Simulation summary

Crystal, Symmetry, Method, Result
moissanite-6H (SiC), -, GGA-PBEsol, cell volume (Z = 6) 124.2 Å³; volume per atom 10.35 Å³
YTlGeBr6, "P312, No. 149", SevenNet-l3i5 (machine-learned potential), unit cell volume (Z = 1) 340.4 Å³; volume per atom 37.82 Å³
Hg4CdTe5, "P3m1, No. 156", r2SCAN+rVV10, volume of the conventional unit cell 695.2 Å³; number of atoms in the cell 20; volume per atom 34.76 Å³
Ti6CoSb, "Pm-3, No. 200", r²SCAN, unit cell volume 130.2 Å³; number of atoms in the cell 8
CsRbO, "P4/nmm, No. 129", r2SCAN+rVV10, cell volume V (6 atoms) 156.4 Å³
Ta6HgAu, P4/mmm, GGA-PBEsol, unit cell volume 284.3 Å³; number of formula units Z 2
Mg3S2Se, "Immm, No. 71", PET-OMAD-S (machine-learned potential), conventional cell volume 220.0 Å³; number of atoms in the cell 12
cubic RbPbBr3, Pm-3m, GGA-PBE, unit cell volume (Z = 1) 214.3 Å³; volume per atom 42.86 Å³